DFT results

Task: estimate the r²SCAN+D3(BJ) result for CdI2-type I2V (P-3m1, trigonal) ([1-100] axis strained uniaxially by -1.5%).
Answer: frequency of the lowest Γ-point optical mode (negative values denote imaginary frequencies) 90.18 cm⁻¹

Task: estimate the GGA-PBEsol result for LiPt2Ti (P4/mmm, tetragonal).
Answer: frequency of the lowest Γ-point optical mode (negative values denote imaginary frequencies) 107.1 cm⁻¹

Q: What does r²SCAN give for Al2BaSe6Si (P1, triclinic) (-1.2% equibiaxial strain in (010))?
A: The frequency of the lowest Γ-point optical mode (negative values denote imaginary frequencies) is 48.32 cm⁻¹.

Task: estimate the GGA-PBEsol result for CdTiN2 (P3m1).
Answer: frequency of the lowest Γ-point optical mode (negative values denote imaginary frequencies) 41.77 cm⁻¹

Task: estimate the PET-OMat-S (machine-learned potential) result for Ba4Pd4Li3AuZn4 (R3m).
Answer: frequency of the lowest Γ-point optical mode (negative values denote imaginary frequencies) 46.95 cm⁻¹

Task: estimate the r²SCAN result for AsGa2In2P3 (R3m, rhombohedral).
Answer: frequency of the lowest Γ-point optical mode (negative values denote imaginary frequencies) 47.65 cm⁻¹, average lattice thermal conductivity at 300 K 30.30 W/(m K), phonon thermal conductivity κph in the plane normal to c at 300 K 32.59 W/(m K) and average κL at 300 K (isotopically pure) 30.83 W/(m K)

Q: What does r²SCAN+D3(BJ) give for ordered In0.75Ga0.25Se (R3m, rhombohedral) ([11-20] axis strained uniaxially by -1.6%)?
A: The frequency of the lowest Γ-point optical mode (negative values denote imaginary frequencies) is 16.38 cm⁻¹.

Q: What does PET-OMAD-S (machine-learned potential) give for In3Ru6TaZr2 (Cmmm, orthorhombic)?
A: The frequency of the lowest Γ-point optical mode (negative values denote imaginary frequencies) is 102.8 cm⁻¹.

Q: What does HSE give for TiNH (F-43m) (remark: doubtful)?
A: The frequency of the lowest Γ-point optical mode (negative values denote imaginary frequencies) is 190.5 cm⁻¹.

Task: estimate the GGA-PBEsol result for Al3MoRhRu3 (Amm2, orthorhombic).
Answer: frequency of the lowest Γ-point optical mode (negative values denote imaginary frequencies) 140.4 cm⁻¹, λ 0.165 and mean free path le of conduction electrons at 300 K 12.69 nm

Q: What does MACE-MPA-0+D3(BJ) (machine-learned potential) give for Y2AlInO6 (P21/c)?
A: The frequency of the lowest Γ-point optical mode (negative values denote imaginary frequencies) is 95.52 cm⁻¹.

Task: estimate the PBEsol+D3 result for GaInPSb (P3m1, trigonal) (+6.75% shear deformation between [0001] and [1-100]).
Answer: frequency of the lowest Γ-point optical mode (negative values denote imaginary frequencies) 39.56 cm⁻¹